hexagonal TaS2 [P6_3/mmc, no. 194], layer: kind 2 of 2 / r2SCAN+rVV10 / exfoliation energy 24.2 meV/Å² / exfoliation energy 78 meV/atom / layer ionisation energy 6.13 eV
GaSe [R-3m] / r2SCAN+rVV10 / exfoliation energy 15.5 meV/Å² / exfoliation energy 48 meV/atom / layer ionisation energy 6.03 eV / layer electron affinity 3.64 eV
orthorhombic TmTe3 [Cmcm, no. 63] / r2SCAN+rVV10 (remark: 4f levels left out) / exfoliation energy 23.9 meV/Å² / exfoliation energy 55 meV/atom / layer states at Fermi level 0.19 per eV per atom / layer work function 4.91 eV / layer thickness between outermost nuclei 8.97 Å
rhombohedral ScSbTe3 [R3m, no. 160] / r2SCAN+D3 / exfoliation energy 26.1 meV/Å²
monoclinic CuSbTe3 [P2_1/m, no. 11] / r2SCAN+rVV10 / exfoliation energy 34.5 meV/Å² / exfoliation energy 162 meV/atom / exfoliation energy from a better stacking 37.8 meV/Å² / layer states at Fermi level 0.17 per eV per atom / layer band overlap 0.24 eV